LDA predicts that rhombohedral CsN3 (R-3m) has a lowest optical phonon at the zone centre (negative if imaginary) of 124.9 cm⁻¹. PBEsol predicts that RbIO3 (R3m) (on the lattice of CsIO3) has a lowest optical phonon at the zone centre (negative if imaginary) of 56.52 cm⁻¹, a mean electronic relative permittivity of 3.430, a long-wavelength refractive index (mean over directions) of 1.852 and a birefringence (extraordinary less ordinary index) of -0.140. PBEsol gives tetragonal TiTa2Al4 (I4/mmm) a lowest optical phonon at the zone centre (negative if imaginary) of 115.6 cm⁻¹. SevenNet-l3i5 (machine-learned potential) predicts that HfMoGe (Pnma) (+1.5% uniaxial strain along [010]) has a lowest optical phonon at the zone centre (negative if imaginary) of 69.49 cm⁻¹. r2SCAN gives Rb3WO3F3 (R3) (on the lattice of K3WO3F3) a lowest optical phonon at the zone centre (negative if imaginary) of 45.84 cm⁻¹, a mean electronic relative permittivity of 2.562, a long-wavelength refractive index (mean over directions) of 1.601 and a birefringence (extraordinary less ordinary index) of -0.065. r2SCAN gives trigonal RbAu3Te2 (P-3m1) a lowest optical phonon at the zone centre (negative if imaginary) of 14.51 cm⁻¹, a mean electronic relative permittivity of 6.272, a long-wavelength refractive index (mean over directions) of 2.505 and a birefringence (extraordinary less ordinary index) of -0.211. MEAM (force field) gives Cr3Si-type V3Pt (+1.5% [110] uniaxial strain, lateral dimensions fixed) a lowest optical phonon at the zone centre (negative if imaginary) of 99.45 cm⁻¹. SG4 predicts that rhombohedral AuCuF6 (R-3) has a lowest optical phonon at the zone centre (negative if imaginary) of 67.25 cm⁻¹. PET-MAD-S 1.6 (machine-learned potential) predicts that monoclinic W3SiGe5 (C2) ([001]–[010] shear strain: +5.4%) has a lowest optical phonon at the zone centre (negative if imaginary) of 119.1 cm⁻¹. r2SCAN gives hexagonal AgCuGa2O4 (P-6m2) ((0001) in-plane biaxial strain of -2.4%) a lowest optical phonon at the zone centre (negative if imaginary) of 44.19 cm⁻¹. MACE-MPA-0 (machine-learned potential) gives orthorhombic InAl3AsBi3 (Amm2) a lowest optical phonon at the zone centre (negative if imaginary) of 37.03 cm⁻¹. PBEsol gives tetragonal CuZn2AlTe4 (I-42m) a lowest optical phonon at the zone centre (negative if imaginary) of 55.76 cm⁻¹. PBEsol predicts that orthorhombic ZrGe (Cmcm) ((001) in-plane biaxial strain of +3%) has a lowest optical phonon at the zone centre (negative if imaginary) of 88.46 cm⁻¹. HSE06 gives orthorhombic TiCr3 (Immm) a lowest optical phonon at the zone centre (negative if imaginary) of 200.1 cm⁻¹. PBEsol predicts that tetragonal Zn5AgSi (P4/mmm) has a lowest optical phonon at the zone centre (negative if imaginary) of 82.44 cm⁻¹, a resistivity from phonons at 300 K (in the basal plane) of 10.01 μΩ cm, a resistivity from phonons at 300 K (along c) of 12.25 μΩ cm, an electron-phonon coupling constant λ of 0.418 and an electrons' mean free path at 300 K of 11.80 nm. SevenNet-0 (machine-learned potential) gives rhombohedral SrLaBiS (R3m) a lowest optical phonon at the zone centre (negative if imaginary) of 65.02 cm⁻¹. PET-OMat-S (machine-learned potential) gives orthorhombic GaAlB2Sb4 (Pmm2) (+3% equibiaxial strain in (001), other strain components zero) a lowest optical phonon at the zone centre (negative if imaginary) of 65.51 cm⁻¹. EAM (force field) gives Au3CuAg2 (C2/m) (-1.5% uniaxial strain along [010]) a lowest optical phonon at the zone centre (negative if imaginary) of 70.79 cm⁻¹. PBEsol gives tetragonal Hg4SSe2Te (P4/mmm) a lowest optical phonon at the zone centre (negative if imaginary) of 24.70 cm⁻¹. LDA gives SrAl2Y (Fm-3m) a lowest optical phonon at the zone centre (negative if imaginary) of 144.3 cm⁻¹. r²SCAN+D3(BJ) predicts that cubic ZnTiF6 (Fm-3m) has a lowest optical phonon at the zone centre (negative if imaginary) of -51.78 cm⁻¹, a mean electronic relative permittivity of 2.370, a long-wavelength refractive index (mean over directions) of 1.540 and a birefringence (extraordinary less ordinary index) of 0.000. HSE06+D3(BJ) predicts that Pt2S2SeTe (Pm) has a lowest optical phonon at the zone centre (negative if imaginary) of 112.1 cm⁻¹. GFN1-xTB (tight binding) predicts that orthorhombic SiGe (Amm2) ([100]–[001] shear strain: +3%) has a lowest optical phonon at the zone centre (negative if imaginary) of 60.22 cm⁻¹. PBEsol gives trigonal Ta2Nb3HfC6 (P3m1) a lowest optical phonon at the zone centre (negative if imaginary) of 89.51 cm⁻¹, a resistivity from phonons at 300 K (in the basal plane) of 22.64 μΩ cm, a resistivity from phonons at 300 K (along c) of 26.73 μΩ cm, an electron-phonon coupling constant λ of 0.687 and an electrons' mean free path at 300 K of 4.394 nm. PBEsol predicts that tetragonal CaRh2GaSi (I4mm) (pressure: 10 GPa) has a lowest optical phonon at the zone centre (negative if imaginary) of 163.3 cm⁻¹. vdW-DF2 gives Cs2GeCl5Br (I4mm) a lowest optical phonon at the zone centre (negative if imaginary) of 51.14 cm⁻¹. PBEsol predicts that cubic TaIrSi (F-43m) (-3% [111] uniaxial strain) has a lowest optical phonon at the zone centre (negative if imaginary) of 202.2 cm⁻¹. r2SCAN gives rhombohedral MgTe (R3m) ((0001) in-plane biaxial strain of +1%) a lowest optical phonon at the zone centre (negative if imaginary) of 38.40 cm⁻¹, a mean lattice thermal conductivity at 300 K of 15.29 W/(m K), a lattice thermal conductivity across the c axis at 300 K of 15.54 W/(m K), a lattice thermal conductivity along the c axis at 300 K of 14.80 W/(m K) and a mean lattice thermal conductivity at 300 K with a single isotope of each element of 16.30 W/(m K). PBEsol predicts that tetragonal LaHg3Al (I4mm) ((001) in-plane biaxial strain of +0.5%) has a lowest optical phonon at the zone centre (negative if imaginary) of 31.63 cm⁻¹. r2SCAN predicts that AlGa3TiO8 (Cm) (at 5 GPa) has a lowest optical phonon at the zone centre (negative if imaginary) of 83.36 cm⁻¹, a mean electronic relative permittivity of 3.917 and a long-wavelength refractive index (mean over directions) of 1.979. SevenNet-0 (machine-learned potential) predicts that cubic ReNi7 (Fm-3m) has a lowest optical phonon at the zone centre (negative if imaginary) of 96.20 cm⁻¹. PET-OMAD-S+D3(BJ) (machine-learned potential) gives Bi2Sb2Se3 (R-3m) a lowest optical phonon at the zone centre (negative if imaginary) of 40.79 cm⁻¹.